Simulation summary

Crystal  Symmetry  Theory  Result
monoclinic Ga6SbAs5  Cm  r²SCAN0  unit cell volume (Z = 2) 567.3 Å³; volume per atom 23.64 Å³
CsThBrCl4  P21/c  r²SCAN+rVV10  cell volume V (28 atoms) 945.3 Å³
Ag2CoO2  P-3m1  r2SCAN meta-GGA  cell volume (5 atoms) 60.80 Å³
orthorhombic RaAg2SiSe4  I222  r²SCAN+rVV10  volume of the conventional unit cell 427.2 Å³; number of formula units Z 2
monoclinic LiNb2O5  P2/m  SevenNet-l3i5 (machine-learned potential)  unit cell volume (8 atoms) 101.7 Å³
tetragonal Y2ZrP3  I4/mmm  N12  cell volume (Z = 2) 237.2 Å³
monoclinic C10H8Cl2HgN2S2  C2/c  r²SCAN+rVV10  conventional cell volume 1364 Å³; number of atoms in the cell 100
monoclinic MgHg3SeTe2S  Pm  r2SCAN meta-GGA  unit-cell volume 247.3 Å³; number of atoms in the cell 8; volume per atom 30.92 Å³